Computed values

According to r²SCAN, orthorhombic lead tetraborate (No. 31) has an E above hull of 0.0 meV atom⁻¹, an E_coh of 6.38 eV/atom, a ρ_calc of 5.85 g/cm3 and a formation energy per atom including spin-orbit coupling of -2.394 eV/atom. When PbB4O7 (Pmn21) is measured, the density is 5.85 g/cm³ and the formation enthalpy is -2858 kJ/mol (298 K).